Simulation summary

Calculations on C5H8N4O4 in Cc with r²SCAN+rVV10 yield a distance to the next valence band of 0.03 eV. Calculations on PdH2I4 in P-1 with DFT-HSE06 yield a computed least direct gap of 2.04 eV, a computed band gap with spin-orbit coupling of 1.47 eV and a computed least direct gap with spin-orbit coupling of 1.96 eV. With DFT-r2SCAN, we obtain for Fe7Y3B2 in R-3m a states at the Fermi level per eV per atom of its element (Y 4d) of 0.24, a states at the Fermi level per eV per atom of its element (Fe 3d) of 0.32 and a states at the Fermi level per eV per atom of its element (B 2p) of 0.15. With DFT-HSE06, we obtain for elpasolite LuNaCs2Cl6 a computed band gap of 6.89 eV. Calculations on AlCo2La2C in Immm with DFT-r2SCAN (remark: metallic, and in good metals electrons carry most of the heat) yield a bulk over shear modulus of 2.82, a longitudinal sound speed of 4.52 km/s, a transverse sound speed of 2.22 km/s, a mean sound speed of 2.49 km/s, a Debye temperature of 277 K and a minimum lattice thermal conductivity of 0.70 W/(m K). With DFT-r2SCAN, we obtain for InAuSr4 in Pnma a mean Bader charge (Sr) of 1.17 e, a mean Bader charge (Au) of -2.42 e and a mean Bader charge (In) of -2.27 e. With DFT-r2SCAN, we obtain for ordered Mg0.5Zn0.5AgGa in P21/m a colour CIELAB (L*) of 87, a colour CIELAB (a*) of -1, a colour CIELAB (b*) of -1 and a colour CIELAB (C*) of 2. With r²SCAN+rVV10, we obtain for α-W (110) on AlInP2 (112) [zincblende (110)] a shortest distance across of 2.41 Å and an interface dipole of -0.109 eV. Calculations on a two-dimensional (2D) nanosheet of ordered W0.5Mo0.5S1.5Te0.5 in Pm (2L) with PET-OMat-S+D3(BJ) (machine-learned potential) yield a cleavage energy of 0.53 J/m². With DFT-HSE06, we obtain for a random alloy of Hf0.5Zr0.5S3 in P21/m a gaps to the conduction edge at other points (Γ) of 2.00 eV and a gaps to the conduction edge at other points (zone-boundary point k = (0.5, 0, 0)) of 2.35 eV. Calculations on MoCoRbCl6 in C2 with r²SCAN+U+rVV10 shifted to the HSE06 gap yield a refractive index at long wavelengths of 1.78, an electronic permittivity of 3.16, a refractive index at 589 nm of 1.82, a birefringence at long wavelengths of 0.032, a birefringence at 589 nm of 0.039 and a Abbe number of 27. With DFT-r2SCAN, we obtain for NpO5As in C2/c a mean electron effective mass of 4.90 electron masses.